First-principles data

| crystal | space group | theory | V/N [A^3/atom] |
|---|---|---|---|
| L12-ordered Mn₃Ir | - | r2SCAN | 14 |
| KBrCl2 | P21/c | r2SCAN+rVV10 | 29 |
| cubic MgAuSb | F4̄3m | PBEsol | 22 |
| TaNbC | Cm | mBEEF | 14 |